{"formula": "MnFeAl2", "sg": "I-4m2", "xc": "HISS", "total magnetization per formula unit [μ_B]": 5.88}
{"formula": "Mg2HfZr3N6", "sg": "C2", "xc": "DFT-PBEsol", "total spin moment per formula unit [μB]": 0.00}
{"formula": "Mg11Co2", "sg": "#217", "xc": "DFT (r2SCAN)", "net magnetic moment [μB per formula unit]": 0.00}
{"formula": "Cu2CoSe3", "sg": "#7", "xc": "r²SCAN+rVV10", "magnetic moment per formula unit [μB]": 0.00}
{"formula": "VPtS4", "sg": "#164", "xc": "rev-vdW-DF2", "remark": "another spin order may be lower", "total magnetic moment [μB/formula unit]": 1.05}
{"formula": "Pd2AgH3", "sg": "#71", "xc": "DFT (r2SCAN)", "magnetic moment [μB per formula unit]": 0.00}
{"formula": "BeCN2", "sg": "#122", "xc": "r²SCANh", "total spin moment [μB per formula unit]": 0.00}
{"formula": "InTaO", "sg": "#99", "xc": "DFT (r2SCAN)", "total magnetization per formula unit [μ_B]": 0.00}